* intermetallic Y2ScZrBi4 in P2/m: r2SCAN+rVV10 ρλ product along the least favorable axis 28.6 ×10⁻¹⁶ Ω m²
* ordered CdSe0.25Te0.75 in Pm: r2SCAN softest optical mode frequency at q = 0 (negative if unstable) 28.34 cm⁻¹
* Tl3AsO4 in P6_3, p-type transport: r2SCAN + SOC Seebeck coefficient at 300 K and a carrier concentration of 1e+18 cm⁻³ 652 μV/K, Seebeck coefficient at 300 K and a carrier concentration of 1e+19 cm⁻³ 454 μV/K, Seebeck coefficient at 300 K and a carrier concentration of 1e+20 cm⁻³ 256 μV/K, Seebeck coefficient at 300 K and a carrier concentration of 1e+21 cm⁻³ 76 μV/K
* intermetallic HfIr2Pd in P4/mmm: r2SCAN formation energy -0.77 eV/atom
* cubic ZnSe (110) grown on tetragonal CuInS2 (110): HSE06 VBO (ZnSe relative to CuInS2) -0.42 eV
* rubidium dysprosium copper selenide (RbDy2CuSe4) in Cmcm, at 300 K: r2SCAN+rVV10 50% quantile of the κL-weighted phonon frequency distribution for a 100 nm grain size 45 cm⁻¹, 90% quantile of the κL-weighted phonon frequency distribution for a 100 nm grain size 93 cm⁻¹
* amorphous Si-Sr-Al-O (cation ratio Si:Sr:Al = 86:8:6): r2SCAN+rVV10 (remark: a learned potential made the glass; the cells have voids) mass density (ρ) 2.55 g/cc
* ErNiP in P63/mmc: r2SCAN superconducting transition temperature for μ* = 0.10 without 4f moments 0.19 K, superconducting transition temperature for μ* = 0.16 without 4f moments 0.00 K
* calcium zinc phosphide (CaZn2P2) in P-3m1: r2SCAN + SOC (remark: The undoped crystal's own electrons and holes change the coefficient by 10 μV/K or more up to 10¹⁸ per cm³ at 900 K, and the second set's often at heavier doping and lower temperature too. Those values hang on the gap, and on giving electrons and holes the same relaxation time. r2SCAN usually makes a gap too narrow. HSE06 gives these bands a gap of 1.51 eV) undoped electrical conductivity over relaxation time at 600 K 0.00021 ×10¹⁸ per Ω m s, undoped electrical conductivity over relaxation time at 900 K 0.014 ×10¹⁸ per Ω m s
* Cd6Te5Se in Cm: r2SCAN softest optical mode frequency at q = 0 (negative if unstable) 26.55 cm⁻¹
* C4H16B2N2 in P-1: r2SCAN+rVV10 effective mass of electrons at an angle of 21° to the crystallographic b axis 0.94 m_0, electron effective mass in a direction tilted 12 degrees from the c axis 1.3 m_0, electron eff. mass (7° off the (100) normal) 6.0 m_0
* wolframite-type InVO4 in P2/c, vacancy on the vanadium sublattice (v_{V}): r2SCAN with HSE06 band edges (remark: further charges may be stable) 300 K emission peak width (FWHM) for capture of a CBM electron by the 0 charge state 0.60 eV